- intermetallic SrAu₂Sn₂ (P4/nmm), neutral gold vacancy, 2a site (0.75, 0.25, 0), Au-rich conditions: DFT-r2SCAN formation energy 0.82 eV
- intermetallic La₆Ni₂Pd (Immm), neutral lanthanum vacancy, Wyck. 8n, frac. coords [0.31, 0.33, 0], μ at the La-rich limit: DFT-r2SCAN formation energy 1.14 eV
- ordered AgGaSe₀.₅S₁.₅ (C2), neutral silver vacancy, Ag-rich limit: DFT-r2SCAN formation energy 0.93 eV
- YVO₃ (yttrium vanadium oxide) (Pnma), neutral oxygen vacancy, 8d site (0.19, 0.56, 0.69), O-rich conditions: r²SCAN+U formation energy 6.39 eV
- Sr2AuAg3Al4 (P-4m2), neutral Al vacancy (site 1 of 3), 30-atom cell, from the pure elements: PET-MAD-S 1.6 (machine-learned potential) formation energy 1.09 eV
- intermetallic Ra₂ZnBi₂ (C2/c), neutral radium vacancy, pure-element reservoirs, 30-atom supercell: DFT-PBEsol formation energy 3.15 eV
- ordered InP₀.₇₅Sb₀.₂₅ (P1), neutral indium vacancy (site 3 of 4), pure-element reservoirs, 32-atom supercell: AM05 (remark: doubtful: it includes the strain energy of another functional's geometry) formation energy 2.36 eV
- UPS (P4/nmm), neutral P-on-S antisite, 24-atom cell, from the pure elements: DFT-PBEsol formation energy 1.09 eV
- PbSe (P-3m1), neutral Se-on-Pb antisite, 36-atom cell, Pb-rich: mBEEF (remark: doubtful: it includes the strain energy of another functional's geometry) formation energy 4.20 eV
- intermetallic TaW₃ (Immm), neutral tungsten vacancy, 2c position, (x, y, z) = (0.5, 0.5, 0), tungsten-rich environment: DFT-r2SCAN formation energy 4.07 eV
- Ga₂GeO₅ (Cmcm), neutral germanium vacancy, Ge-rich limit: DFT-r2SCAN formation energy 8.13 eV
- CrSe₄Te₂W₂ (P3m1), neutral selenium vacancy (site 3 of 4), pure-element reservoirs, 36-atom supercell: optB88-vdW (remark: doubtful: it includes the strain energy of another functional's geometry) formation energy 3.55 eV
- CI₂Y₂ (P-3m1), neutral yttrium vacancy, pure-element reservoirs, 45-atom supercell: PET-OMat-S+D3(BJ) (machine-learned potential) formation energy 6.72 eV
- ordered GaP₀.₆₂₅Sb₀.₃₇₅ (Pm), neutral gallium vacancy (site 5 of 8), pure-element reservoirs, 32-atom supercell: r²SCAN+rVV10+SOC (remark: doubtful: it includes the strain energy of another functional's geometry) formation energy 3.42 eV
- Ca₃Ga₂Ge₄O₁₄ (C2), neutral oxygen vacancy, O-rich limit: DFT-r2SCAN formation energy 3.21 eV
- BaIn₂As₂ (barium indium arsenide) (P2/m), neutral barium vacancy, Wyckoff site 1g, x = 0.5, y = 0, z = 0.5, barium-rich environment: r²SCAN+rVV10 formation energy 3.95 eV
- Sr₂Rh₃PdGe₄ (strontium rhodium palladium germanide) (P-4m2), neutral germanium vacancy (site 1 of 3), pure-element reservoirs, 30-atom supercell: DFT-HSE06 (remark: doubtful: it includes the strain energy of another functional's geometry) formation energy 1.67 eV
- TaWMo2C4 (P3m1), neutral C vacancy (next to 6 Mo), 32-atom cell, from the pure elements: DFT-r2SCAN formation energy 2.02 eV
- CoNi7 (P-6m2), neutral Ni vacancy (site 3 of 3), 24-atom cell, Ni-rich: DFT-r2SCAN formation energy 1.41 eV
- Na₂ZnS₂ (sodium zinc sulfide) (Ibam), neutral zinc vacancy, Zn-rich limit: DFT-r2SCAN formation energy 3.27 eV
- ordered Hf₂In₀.₅Ga₀.₅ (P4/mcc), neutral indium vacancy, pure-element reservoirs, 24-atom supercell: r²SCAN+SOC (remark: doubtful: it includes the strain energy of another functional's geometry) formation energy 1.47 eV
- ordered Hf₀.₃₇₅Zr₀.₆₂₅N (P-1), neutral nitrogen vacancy (site 2 of 4), pure-element reservoirs, 32-atom supercell: DFT-r2SCAN (remark: doubtful) formation energy 3.53 eV